compound; space group; functional; remark; result
ordered KCaI0.5Br2.5; P1, No. 1; r2SCAN+rVV10; -; "volume of the unit cell 365.4 Å³; number of atoms in the cell 10; volume per atom 36.54 Å³"
MnFe6; C2/m, No. 12; SevenNet-l3i5 (machine-learned potential); not the ground state; "unit-cell volume 151.2 Å³; number of formula units Z 2"
TaAsI; P-6m2, No. 187; LDA; -; "cell volume (Z = 2) 131.6 Å³; volume per atom 21.93 Å³"
RhIn; C2/m, No. 12; PET-OMat-S (machine-learned potential); -; "cell volume 139.5 Å³; number of formula units Z 4"
Hf3Co4Be7Si; Fm-3m, No. 225; r²SCAN; -; "cell volume 1374 Å³; number of formula units Z 8"
ordered MnSi0.5Ge0.5; P21, No. 4; MACE-MPA-0 (machine-learned potential); -; "cell volume V 100.4 Å³; number of atoms in the cell 8"
Ta2Nb7; C2/m; SG4; -; "unit-cell volume 316.3 Å³; number of atoms in the cell 18"
TiNiAl; Amm2, No. 38; MEAM (force field); -; cell volume V (Z = 8) 337.7 Å³
Co3Sn4; R-3m; SevenNet-l3i5 (machine-learned potential); -; "conventional cell volume (hexagonal axes) 370.3 Å³; number of formula units Z 3"
Pt3Au; R-3m, No. 166; r²SCAN; -; "volume of the conventional unit cell (hexagonal axes, 12 atoms) 189.5 Å³; volume per atom 15.79 Å³"
V2MoN3; R32; r²SCAN; -; cell volume (hexagonal axes, Z = 3) 163.2 Å³
NaHoO2; R-3m, No. 166; HSE06; -; "volume of the unit cell (hexagonal axes) 163.7 Å³; number of atoms in the cell 12"
MgCdZn2Se4; I-4; r2SCAN+rVV10; -; "volume of the conventional unit cell 395.2 Å³; number of atoms in the cell 16"
TiSnPtS6; Cm, No. 8; rev-vdW-DF2; -; "unit cell volume 363.9 Å³; number of formula units Z 2"
Ba4CrW2O12; R-3m, No. 166; PBE+U; -; "unit cell volume (hexagonal axes, Z = 3) 804.3 Å³; volume per atom 14.11 Å³"
BiSbS3; C2; CHGNet 0.3.0 (machine-learned potential); doubtful: it relaxed to a cell whose proportions differ from the given one's by over 8%; "conventional cell volume 525.6 Å³; number of atoms in the cell 20"